Computed values

| Formula | Space group | System | Method | Remark | Surface electron affinity [eV] |
|---|---|---|---|---|---|
| GaCu2BS4 | I-4 | (110) facet, terminated by S over CuGa, from the bulk band edges | HSE06 | - | 2.97 |
| zirconium tungsten phosphate (Zr2WO4(PO4)2) | Pbcn | (010) facet, terminated by 2 O over 2 O (out of WO2), W (out of WO2) and 2 P, from the bulk band edges | r2SCAN | - | 6.07 |
| InTb3S6 | Pnnm | (110) facet, terminated by a half-occupied layer of In2S4 over S, from the bulk band edges | HSE06 | 4f levels left out | 4.89 |
| Sm2OS2 | P21/c | (100) surface, ending in S over Sm, from the bulk band edges | HSE06 | 4f levels left out | 2.15 |